| crystal | symmetry | method | remark | total spin moment per formula unit [μB] |
|---|---|---|---|---|
| Fe2CoPt | R3m | r²SCAN | another spin order may be lower | 8.04 |
| Ca2CdAs2 | Cmc2_1 | r²SCAN | - | 0.00 |
| HoIr | Pm-3m | r2SCAN0 | in its own antiferromagnetic order; 4f moments left out | 0.00 |
| NiFeSe2 | P-4m2 | r2SCAN+rVV10 | not the ground state | 3.40 |
| AgNi2IO6 | R3 | vdW-DF2 | not the ground state | 3.97 |
| Co6AgCu | C2/m | PBEsol | another spin order may be lower | 10.03 |
| Ag3Ge5P6 | I-43m | r2SCAN+rVV10 | - | 0.00 |
| GdB2C2 | P4/mbm | PBE+U | other calculations of this phase find no net moment | 7.22 |
| Mg3CuO4 | Cmmm | HSE06 | other calculations of this phase find no net moment | 1.00 |
| CaOsO3 | Pnma | r²SCAN | the magnetic order is undecided | 0.00 |
| Ni3Se8 | R-3 | PBEsol | - | 0.00 |
| Ta3Se | P4/ncc | r2SCAN+rVV10 | - | 0.00 |
| K24Ag7LaF48 | P-1 | r²SCAN | the magnetic order is undecided | 6.00 |
| Cs3RhTl2Pb2 | P4/mmm | r²SCAN | - | 0.00 |
| VNiSi | P2_1/m | r²SCAN | - | 0.00 |
| LaYSi4 | I-4m2 | r²SCAN | - | 0.00 |
| FePd3Ni4 | Immm | LDA | another spin order may be lower | 6.73 |
| ZrVC2 | R-3m | r²SCAN | - | 0.00 |
| MnFeSeTe | Pmm2 | PBEsol | another spin order may be lower | 3.68 |
| KLa2Te3 | Immm | r2SCAN+rVV10 | - | 0.00 |
| KSmF4 | Pnma | HSE06 | other calculations of this phase find no net moment | 5.00 |
| CaCoNiP2 | I-4m2 | PBE | other calculations of this phase find no net moment | 0.81 |
| Dy3Co6Sn5 | Immm | r2SCAN+rVV10 | 4f moments left out | 0.00 |
| vacancy-ordered double perovskite Cs2RuBr6 | - | r2SCAN+SOC | other calculations of this phase find no net moment | 1.98 |